Calculated properties

[r²SCAN + SOC] Na₄TeO₅ (P-1), holes (remark: The holes are so heavy that they may hop rather than move in bands, which the calculation assumes): highest power factor over relaxation time (300 K) = 5.9 ×10¹⁰ W/(m K² s), highest power factor over relaxation time (600 K) = 6.1 ×10¹⁰ W/(m K² s), highest power factor over relaxation time (900 K) = 5.5 ×10¹⁰ W/(m K² s)
[r²SCAN + SOC] anti-Ruddlesden-Popper Ba₄Sb₂O, holes (remark: The undoped crystal's own electrons and holes change the coefficient by 10 μV/K or more up to 10¹⁸ per cm³ at 900 K, and the second set's often at heavier doping and lower temperature too. Those values hang on the gap, and on giving electrons and holes the same relaxation time. r2SCAN usually makes a gap too narrow. HSE06 gives these bands a gap of 0.95 eV): highest power factor over relaxation time (with a coefficient of at least 100 microvolt per K, 900 K) = 16 ×10¹⁰ W/(m K² s)
[HSE06 + SOC] lutetium oxyiodide (P4/nmm), holes: highest power factor over relaxation time (300 K) = 47 ×10¹⁰ W/(m K² s), highest power factor over relaxation time (600 K) = 93 ×10¹⁰ W/(m K² s), highest power factor over relaxation time (900 K) = 130 ×10¹⁰ W/(m K² s)
[r²SCAN + SOC] ZrPbTl₂Se₄ (C2/c), electrons (remark: The undoped crystal's own electrons and holes change the coefficient by 10 μV/K or more up to 10¹⁸ per cm³ at 900 K, and the second set's often at heavier doping and lower temperature too. Those values hang on the gap, and on giving electrons and holes the same relaxation time. r2SCAN usually makes a gap too narrow. HSE06 gives these bands a gap of 0.82 eV): highest power factor over relaxation time (300 K) = 2.8 ×10¹⁰ W/(m K² s), highest power factor over relaxation time (600 K) = 7.3 ×10¹⁰ W/(m K² s), highest power factor over relaxation time (900 K) = 12 ×10¹⁰ W/(m K² s)
[HSE06 + SOC] GaAlSb2 (R3m), holes: highest power factor over relaxation time (with a coefficient of at least 100 microvolt per K, 600 K) = 15 ×10¹⁰ W/(m K² s), highest power factor over relaxation time (with a coefficient of at least 100 microvolt per K, 900 K) = 31 ×10¹⁰ W/(m K² s)
[r²SCAN + SOC] In2TeO6 (P321), electrons: highest power factor over relaxation time (300 K) = 2.0 ×10¹⁰ W/(m K² s), highest power factor over relaxation time (600 K) = 5.6 ×10¹⁰ W/(m K² s), highest power factor over relaxation time (900 K) = 10 ×10¹⁰ W/(m K² s)
[r²SCAN + SOC] HfBa₂O₄ (I4/mmm), electrons: highest power factor over relaxation time (with a coefficient of at least 100 microvolt per K, 300 K) = 3.2 ×10¹⁰ W/(m K² s), highest power factor over relaxation time (with a coefficient of at least 100 microvolt per K, 600 K) = 24 ×10¹⁰ W/(m K² s)
[r²SCAN + SOC] cubic lead scandium tantalate (Fm-3m), electrons: highest power factor over relaxation time (300 K) = 7.4 ×10¹⁰ W/(m K² s), highest power factor over relaxation time (600 K) = 20 ×10¹⁰ W/(m K² s), highest power factor over relaxation time (900 K) = 36 ×10¹⁰ W/(m K² s)